Calculated properties

| Compound | Space group | Method | Strongest infrared line [cm-1] | Strongest infrared line's intensity [km/mol] | Total infrared intensity [km/mol] | Highest polar longitudinal frequency [cm-1] |
|---|---|---|---|---|---|---|
| ScK3Si2O7 | P6_3/mmc | r²SCAN | 920 | 4252 | 9928 | 1091 |